Computed values

According to r2SCAN with HSE06 band edges, a MgCu2/SiGe (110) Schottky junction (remark: this method failed its lab check) has a barrier height Φ_Bn of 0.68 eV and a barrier height Φ_Bp of 0.35 eV.
At the r2SCAN meta-GGA level, La11Ni4Si6 [C2/m, #12] shows a formation energy of -0.6 eV/atom.
At the r2SCAN meta-GGA level, CeEuV2O8 [I-4m2] shows a plasma frequency of 0.31 eV, a square root of the mean-square Fermi velocity of 0.20 ×10⁵ m/s, a ρ_0 × λ of 118 ×10⁻¹⁶ Ω m², a smallest intraband plasma frequency of 0.12 eV, a Drude plasma energy (maximum over directions) of 0.50 eV and a ρλ product along the best axis of 49.3 ×10⁻¹⁶ Ω m².
At the HSE06 hybrid DFT level, LuAlO3 [Pnma, #62] shows a computed E_g of 7.8 eV.
According to r2SCAN meta-GGA, MgLa3Y2 [P4/mmm, #123] (+1.5% uniaxial strain parallel to [110]) (remark: doubtful: it relaxed to a cell whose proportions differ from the given one's by over 8%) has a lowest zone-center optical phonon frequency (negative if imaginary) of 46.87 cm-1.
At the r2SCAN+rVV10 level, BaMg2Bi2 [P-3m1, #164] shows an averaged Ba self-IFC of 56 N/m, an averaged Mg self-IFC of 58 N/m and an averaged Bi self-IFC of 83 N/m.
At the r2SCAN + SOC level, AuTe2Cl [Cmcm] (remark: The undoped crystal's own electrons and holes change the coefficient by 10 μV/K or more up to 10²⁰ per cm³ at 300 K, up to 10²⁰ at 600 K and up to 10²⁰ at 900 K, and the second set's often at heavier doping and lower temperature too. Those values, of which some even have their sign reversed, hang on the overlap, and on giving electrons and holes the same relaxation time. r2SCAN can close a real gap. HSE06 gives these bands no gap) shows an undoped Seebeck coefficient at 300 K in the density-of-states scattering model of 51 uV/K, an undoped Seebeck coefficient at 600 K in the density-of-states scattering model of 69 uV/K and an undoped Seebeck coefficient at 900 K in the density-of-states scattering model of 65 uV/K.
At the r2SCAN+rVV10 level, Rb3PaU3Se8 [R-3m, #166] shows a formation energy of -1.6 eV/atom.
According to HSE06 hybrid DFT, Cs3MnCl5 [I4/mcm, #140] has a cell volume per atom of 37 Å3/atom.
According to r2SCAN+rVV10 with HSE06 band edges, a HfS2 (0001)/GaSb (110) junction has a hole barrier from HfS2 into GaSb of -1.39 eV and an electron barrier from GaSb into HfS2 of -0.16 eV.
According to r2SCAN+rVV10, SiO2 (001) (P43212)/Ag2O3 (010) has a shortest film–substrate distance of 1.64 angstrom.
At the r2SCAN+rVV10 level, C13H16N2O6 [P-1, #2] shows a DOS effective mass m_d* of the conduction band of 11 mₑ, an effective density of states in the conduction band at 300 K of 8.6e+20 cm^-3, a ΔE to next CB of 0.03 eV, a DOS effective mass m*_DOS (holes) of 15 mₑ, a valence-band effective DOS at 300 K of 1.4e+21 cm^-3 and a VB1–VB2 splitting of 0.16 eV.